[r²SCAN+D4] melilite-type CuSr2Si2O7: cell volume V = 330.5 Å³, number of formula units Z = 2, volume per atom = 13.77 Å³
[TM] Ta2NbAsP2 in Amm2: unit cell volume (Z = 2) = 193.0 Å³